compound	space group	theory	result
orthorhombic Mn$_{5}$O$_{4}$	C222	r2SCAN	ρ 4.88 g/cm³; energy above the convex hull of competing phases 41 meV atom⁻¹; cohesive energy 4.71 eV per atom
hexagonal BaCa$_{2}$Cu$_{6}$Zn$_{9}$	P6/mmm	r2SCAN	ρ 6.50 g/cm³; cohesive energy 2.57 eV per atom; D(E$_{F}$) 0.443 per eV per atom